Calculated properties

crystal; symmetry; functional; elastic tensor component C44 [GPa]; elastic tensor component C55 [GPa]; elastic tensor component C66 [GPa]; elastic tensor component C15 [GPa]; elastic tensor component C25 [GPa]; elastic tensor component C35 [GPa]
monoclinic Ga2CuAgTe2Se2; C2, no. 5; r²SCAN+rVV10 and r²SCAN; 28.1; 14.6; 30.4; 0.6; 0.8; 0.5